When Fr₂SrV₄O₁₂ (space group P4/mmm, #123) is calculated with r2SCAN+U, the rms atomic displacement of francium per Cartesian direction at 0 K is 0.040 Å, the rms atomic displacement of strontium per Cartesian direction at 0 K is 0.043 Å, the rms atomic displacement of vanadium per Cartesian direction at 0 K is 0.041 Å and the rms atomic displacement of oxygen per Cartesian direction at 0 K is 0.071 Å.
When Cs₃Fe₂F₉ (space group P6₃/mmc, #194) (at 300 kelvin) is calculated with r2SCAN+U, the lattice contribution to the thermal conductivity along a within one grain of size 100 nm is 0.74 W/m·K, the intragranular κ_lat along the b axis (grain size 100 nm) is 0.74 W/m·K and the c-axis lattice thermal conductivity of a single 100 nm grain is 0.93 W/m·K.
We ran r2SCAN on Hg2Cd3SSe4 (space group Imm2) (remark: doubtful: the gap is so narrow that the bands may be inverted) and found that its hole effective mass mh* harmonically averaged over directions is 0.104 m0.
We ran r2SCAN on Sr₂Ni₃IrGe₄ (space group P4̄m2, #115) and found that its net spin moment with SOC is 0.27 μB per formula unit.